DFT results

CuPtPS$_{2}$ (Cmc2$_{1}$, no. 36) by r2SCAN+SOC (remark: The undoped crystal's own electrons and holes change the coefficient by 10 μV/K or more up to 10¹⁹ per cm³ at 300 K, up to 10¹⁹ at 600 K and up to 10²⁰ at 900 K, and the second set's often at heavier doping and lower temperature too. Those values, of which some even have their sign reversed, hang on the gap, and on giving electrons and holes the same relaxation time. r2SCAN usually makes a gap too narrow. HSE06 gives these bands a gap of 0.71 eV) → undoped electrical conductivity over relaxation time along the a axis at 300 K 0.19 ×10¹⁸ per Ω m s, undoped electrical conductivity over relaxation time along the a axis at 600 K 2.1 ×10¹⁸ per Ω m s, undoped electrical conductivity over relaxation time along the a axis at 900 K 6.1 ×10¹⁸ per Ω m s, undoped conductivity σ along lattice vector b divided by scattering time τ at 300 K 0.11 ×10¹⁸ per Ω m s, undoped conductivity σ along lattice vector b divided by scattering time τ at 600 K 1.0 ×10¹⁸ per Ω m s, undoped conductivity σ along lattice vector b divided by scattering time τ at 900 K 2.8 ×10¹⁸ per Ω m s
Cu$_{2}$InGaSe$_{4}$ (copper indium gallium selenide) (I$\bar{4}$2m, no. 121) by r2SCAN+SOC (remark: The undoped crystal's own electrons and holes change the coefficient by 10 μV/K or more up to 10¹⁹ per cm³ at 300 K, up to 10¹⁹ at 600 K and up to 10²⁰ at 900 K, and the second set's often at heavier doping and lower temperature too. Those values, of which some even have their sign reversed, hang on the gap, and on giving electrons and holes the same relaxation time. r2SCAN usually makes a gap too narrow. HSE06 gives these bands a gap of 0.78 eV) → undoped electrical conductivity over relaxation time along the a axis at 300 K 0.19 ×10¹⁸ per Ω m s, undoped electrical conductivity over relaxation time along the a axis at 600 K 0.95 ×10¹⁸ per Ω m s, undoped electrical conductivity over relaxation time along the a axis at 900 K 2.2 ×10¹⁸ per Ω m s, undoped electrical conductivity over relaxation time along the c axis at 300 K 0.17 ×10¹⁸ per Ω m s, undoped electrical conductivity over relaxation time along the c axis at 600 K 0.90 ×10¹⁸ per Ω m s, undoped electrical conductivity over relaxation time along the c axis at 900 K 2.1 ×10¹⁸ per Ω m s
AgCuIn$_{2}$Se$_{4}$ (silver copper indium selenide) (I$\bar{4}$2m, no. 121) by r2SCAN+SOC (remark: The undoped crystal's own electrons and holes change the coefficient by 10 μV/K or more up to 10¹⁹ per cm³ at 300 K, up to 10²⁰ at 600 K and up to 10²⁰ at 900 K, and the second set's often at heavier doping and lower temperature too. Those values, of which some even have their sign reversed, hang on the gap, and on giving electrons and holes the same relaxation time. r2SCAN usually makes a gap too narrow. HSE06 gives these bands a gap of 0.59 eV) → undoped electrical conductivity over relaxation time along the a axis at 300 K 0.51 ×10¹⁸ per Ω m s, undoped electrical conductivity over relaxation time along the a axis at 600 K 1.5 ×10¹⁸ per Ω m s, undoped electrical conductivity over relaxation time along the a axis at 900 K 2.9 ×10¹⁸ per Ω m s, undoped electrical conductivity over relaxation time along the c axis at 300 K 0.38 ×10¹⁸ per Ω m s, undoped electrical conductivity over relaxation time along the c axis at 600 K 1.3 ×10¹⁸ per Ω m s, undoped electrical conductivity over relaxation time along the c axis at 900 K 2.7 ×10¹⁸ per Ω m s
Ti$_{3}$SnO$_{7}$ (titanium tin oxide) (P2$_{1}$/m, no. 11) by r2SCAN+SOC → intrinsic σ/τ along the most conductive axis at 900 K 0.0011 ×10¹⁸ per Ω m s, σ$_{2}$/τ (undoped, 900 K) 0.00015 ×10¹⁸ per Ω m s, undoped σ/τ along the least conducting axis at 900 K 4.4e-05 ×10¹⁸ per Ω m s